DFT results

compound & symmetry & theory & result \\
\hline
CaLaTe₂ & P6₃/mmc, No. 194 & r2SCAN+rVV10 & La NQCC (absolute value) 4.95 MHz; highest nuclear quadrupole resonance frequency of lanthanum 1.06 MHz; V_zz at the Te nucleus 0.73 ×10²¹ V/m²; η_Q(Te) 0.00 \\
NaSbS₂ (sodium antimony disulfide) & C2/m, No. 12 & r²SCAN & Sb NQCC (absolute value) 319 MHz; highest nuclear quadrupole resonance frequency of antimony 95.7 MHz \\
alpha-NaFeO2-type KBiSe₂ & - & r2SCAN+rVV10 & Bi NQCC (absolute value) 16.0 MHz; highest nuclear quadrupole resonance frequency of bismuth 2.67 MHz; V_zz at the Se nucleus -2.03 ×10²¹ V/m²; η_Q(Se) 0.00 \\
MgAl₃ & P6₃/mmc, No. 194 & r²SCAN & Al NQCC (absolute value) 0.593 MHz; highest nuclear quadrupole resonance frequency of aluminum 0.177 MHz \\
Cs₂KAlP₂ & Ibam, No. 72 & r2SCAN+rVV10 & K NQCC (absolute value) 6.81 MHz; highest nuclear quadrupole resonance frequency of potassium 3.46 MHz; V_zz at the Al nucleus -0.39 ×10²¹ V/m²; η_Q(Al) 0.54; Al NQCC (absolute value) 1.38 MHz; highest nuclear quadrupole resonance frequency of aluminum 0.395 MHz \\
BaSr₂Pt & Cmcm, No. 63 & r2SCAN+rVV10 & Sr NQCC (absolute value) 17.7 MHz; highest nuclear quadrupole resonance frequency of strontium 2.92 MHz \\
Au₅Ga₂Al₂ & P1̄, No. 2 & r²SCAN & Al NQCC (absolute value) 7.92 MHz; highest nuclear quadrupole resonance frequency of aluminum 2.30 MHz \\
Ti2Pd3Au3 & R32 & r²SCAN & Pd NQCC (absolute value) 101 MHz; highest nuclear quadrupole resonance frequency of palladium 30.2 MHz \\
GaOF & Pmmn, No. 59 & r2SCAN+rVV10 & O NQCC (absolute value) 2.69 MHz; highest nuclear quadrupole resonance frequency of oxygen 0.802 MHz; V_zz at the F nucleus 9.59 ×10²¹ V/m²; η_Q(F) 0.91 \\
LaAu8Al2 & P-1 & r²SCAN & Al NQCC (absolute value) 5.21 MHz; highest nuclear quadrupole resonance frequency of aluminum 1.38 MHz \\
ScNiZn₂ & Cmcm, No. 63 & r²SCAN & Ni NQCC (absolute value) 20.8 MHz; highest nuclear quadrupole resonance frequency of nickel 10.4 MHz; V_zz at the Zn nucleus -2.91 ×10²¹ V/m²; η_Q(Zn) 0.73; Zn NQCC (absolute value) 8.59 MHz; highest nuclear quadrupole resonance frequency of zinc 2.37 MHz \\
MoCr2Ga & Ama2 & r²SCAN & Ga NQCC (absolute value) 8.50 MHz; highest nuclear quadrupole resonance frequency of gallium 4.26 MHz \\
CsRbHgF6 & P3m1 & r²SCAN & Rb NQCC (absolute value) 2.43 MHz; highest nuclear quadrupole resonance frequency of rubidium 1.22 MHz \\
LaCoRhAs₂ & P4/nmm, No. 129 & r²SCAN & Co NQCC (absolute value) 57.2 MHz; highest nuclear quadrupole resonance frequency of cobalt 12.3 MHz; V_zz at the Rh nucleus -3.56 ×10²¹ V/m²; η_Q(Rh) 0.00 \\
MoPt₂GeSi₂ & Pmc2₁, No. 26 & r²SCAN & Ge NQCC (absolute value) 48.2 MHz; highest nuclear quadrupole resonance frequency of germanium 7.52 MHz \\
Ba₂Eu₃Cu₂Mn₂O₁₂ & I4/mmm, No. 139 & r2SCAN+U & Cu NQCC (absolute value) 49.6 MHz; highest nuclear quadrupole resonance frequency of copper 24.8 MHz; V_zz at the Mn nucleus -3.23 ×10²¹ V/m²; η_Q(Mn) 0.98; Mn NQCC (absolute value) 25.8 MHz; highest nuclear quadrupole resonance frequency of manganese 6.84 MHz \\
CoPt₄Be & P4/mmm, No. 123 & r²SCAN & Be NQCC (absolute value) 0.097 MHz; highest nuclear quadrupole resonance frequency of beryllium 0.048 MHz \\
TaCoAl₂ & P4/mmm, No. 123 & r²SCAN & Co NQCC (absolute value) 30.0 MHz; highest nuclear quadrupole resonance frequency of cobalt 6.42 MHz; V_zz at the Al nucleus -0.98 ×10²¹ V/m²; η_Q(Al) 0.00; Al NQCC (absolute value) 3.47 MHz; highest nuclear quadrupole resonance frequency of aluminum 1.04 MHz \\
C₁₃H₁₀I₂N₂O & C2/c, No. 15 & r2SCAN+rVV10 & N NQCC (absolute value) 4.39 MHz; highest nuclear quadrupole resonance frequency of nitrogen 3.61 MHz; V_zz at the I nucleus 107 ×10²¹ V/m²; η_Q(I) 0.11; I NQCC (absolute value) 1775 MHz; highest nuclear quadrupole resonance frequency of iodine 531 MHz \\
C₁₀H₁₂CoNO₇P & P1̄, No. 2 & r2SCAN+rVV10 & Co NQCC (absolute value) 99.4 MHz; highest nuclear quadrupole resonance frequency of cobalt 20.5 MHz; V_zz at the P nucleus 1.08 ×10²¹ V/m²; η_Q(P) 0.71 \\
Ca₂MgPd₃Sn₄ & P4̄m2, No. 115 & r²SCAN & Mg NQCC (absolute value) 1.18 MHz; highest nuclear quadrupole resonance frequency of magnesium 0.355 MHz \\
BaAgZnBi2 & I-4m2 & r2SCAN+rVV10 & Bi NQCC (absolute value) 344 MHz; highest nuclear quadrupole resonance frequency of bismuth 55.7 MHz \\
Na₂Pb₃ThTe₆ & C2/m, No. 12 & r2SCAN+rVV10 & Th NQCC (absolute value) 445 MHz; highest nuclear quadrupole resonance frequency of thorium 128 MHz \\
Mn₂ScTaO₆ & P2₁/c, No. 14 & r2SCAN+U & Sc NQCC (absolute value) 11.4 MHz; highest nuclear quadrupole resonance frequency of scandium 2.36 MHz; V_zz at the Ta nucleus 11.5 ×10²¹ V/m²; η_Q(Ta) 0.43; Ta NQCC (absolute value) 878 MHz; highest nuclear quadrupole resonance frequency of tantalum 185 MHz \\